Crystal; Symmetry; Case; Functional; Frequency of the lowest Γ-point optical mode (negative values denote imaginary frequencies) [cm-1]
sodium silver gold bromide Na8AgAuBr6; Immm; -; PET-OMAD-S (machine-learned potential); -34.29
Cd5SSe3Te; R3m; -1.2% uniaxial strain along [11-20]; PET-MAD-S 1.6 (machine-learned potential); 22.98